## ordered Sr$_{0.25}$Ca$_{0.75}$ZrO$_{3}$ in P$\bar{4}$2m
PBEsol results
unit cell volume: 262.5 Å³
number of atoms in the cell: 20

## In$_{5}$AlN$_{6}$ in P3m1
LDA results
unit cell volume: 174.1 Å³
number of atoms in the cell: 12

## Sr$_{4}$Cu$_{3}$AgZn$_{2}$ in Cm
r2SCAN results
unit cell volume (20 atoms): 503.9 Å³
volume per atom: 25.19 Å³

## ZrTl$_{2}$Ga in I4/mmm
HISS+SOC results
unit cell volume (Z = 2): 170.4 Å³

## MgBeSe$_{2}$ in Cm
HSE06 results
unit cell volume (16 atoms): 340.9 Å³
volume per atom: 21.31 Å³

## LiLa$_{2}$AuO$_{2}$S$_{2}$ in P$\bar{4}$m2
PBEsol results
unit cell volume: 138.9 Å³
number of atoms in the cell: 8
volume per atom: 17.36 Å³

## Pb$_{2}$ZrO$_{4}$ in I4/mmm
r2SCAN+rVV10 results
unit cell volume (14 atoms): 222.2 Å³

## MgHgZn2Te4 in P-4m2
PBEsol+D3 results
unit cell volume (8 atoms): 237.1 Å³
volume per atom: 29.64 Å³

## Pt$_{2}$Ge$_{3}$ in P$\bar{3}$m1
r2SCAN results
unit cell volume: 89.32 Å³
number of atoms in the cell: 5

## ZnGeO3 in Pmma
rVV10 results
unit cell volume (Z = 2): 122.3 Å³

## hexagonal TaB$_{2}$
r2SCAN results
unit cell volume: 27.33 Å³
number of atoms in the cell: 3

## AgIn3As2Se2 in P-4m2
HSE06 results
unit cell volume: 227.3 Å³
number of atoms in the cell: 8

## K3ScNp2O9 in P-3m1
r2SCAN results
unit cell volume: 217.8 Å³
number of atoms in the cell: 15

## Sr5Cd2Se7 in C2/m
r2SCAN+rVV10 results
unit cell volume (28 atoms): 785.4 Å³

## ZrW2O8 in P213
r2SCAN0 results
unit cell volume (44 atoms): 768.2 Å³

## ZrReSi in P4$_{1}$22
r2SCAN results
unit cell volume (Z = 4): 194.3 Å³

## CuGaSn in F$\bar{4}$3m
LDA results
unit cell volume: 216.6 Å³
number of formula units Z: 4

## Na$_{3}$SbO$_{4}$ in P2/c
r2SCAN results
unit cell volume: 193.9 Å³
number of atoms in the cell: 16

## Cu$_{2}$GaGe in Fm$\bar{3}$m
r2SCAN results
unit cell volume (Z = 4): 228.2 Å³

## CuGeAs$_{2}$ in I$\bar{4}$2d
SevenNet-0 (machine-learned potential) results
unit cell volume: 357.8 Å³
number of atoms in the cell: 16
volume per atom: 22.36 Å³

## ordered Zn$_{0.5}$Hg$_{0.5}$Te in P$\bar{4}$m2
r2SCAN results
unit cell volume: 127.4 Å³
number of atoms in the cell: 4

## Sr$_{2}$ZnN$_{2}$ in I4/mmm
PET-OMat-S (machine-learned potential) results
unit cell volume (Z = 2): 194.6 Å³
volume per atom: 19.46 Å³

## Ti2CO2 in I-4m2
r2SCAN+rVV10 results
unit cell volume: 124.2 Å³
number of formula units Z: 2

## Sr2SnO4 in P21/m
revPBE0 results
unit cell volume: 259.0 Å³
number of formula units Z: 2
volume per atom: 18.50 Å³